Simulation summary

Sc₂GeS (R-3m, rhombohedral); DFT-r2SCAN; unit-cell volume (hexagonal axes, Z = 3): 234.2 Å³; volume per atom: 19.52 Å³
Cr₂NiIr₅ (I4/mmm, tetragonal); DFT-r2SCAN; unit-cell volume (Z = 2): 215.1 Å³; volume per atom: 13.44 Å³
BaCa2PSb (P4mm); PBE0-1/3; unit-cell volume (Z = 1): 190.6 Å³; volume per atom: 38.11 Å³
CoAg₇ (Fm-3m, cubic); PET-OMat-S (machine-learned potential) (remark: not the ground state); unit-cell volume: 545.9 Å³; number of atoms in the cell: 32; volume per atom: 17.06 Å³
HfNb₃GaC₃ (P3m1, trigonal); DFT-r2SCAN; unit-cell volume: 105.4 Å³; number of atoms in the cell: 8
Sc₃InN₄ (Pmmn, orthorhombic); DFT-r2SCAN; unit-cell volume (16 atoms): 187.1 Å³
Zn₂SSe (P2₁/m, monoclinic); DFT-PBE; unit-cell volume: 186.7 Å³; number of formula units Z: 2; volume per atom: 23.33 Å³
Sn (P6₃/mmc, hexagonal); vdW-DF-cx; unit-cell volume (8 atoms): 287.3 Å³; volume per atom: 35.91 Å³
Pt₂AgGa₂ (P-3m1, trigonal); HISS; unit-cell volume (5 atoms): 85.34 Å³
Li₂Ba₂USe₅ (C2/m, monoclinic); r2SCAN+rVV10; unit-cell volume (Z = 2): 543.6 Å³
ZrTa₂Sn (Cmcm, orthorhombic); DFT-r2SCAN; unit-cell volume: 327.5 Å³; number of formula units Z: 4
orthorhombic MnP; DFT-PBE; unit-cell volume: 96.47 Å³; number of atoms in the cell: 8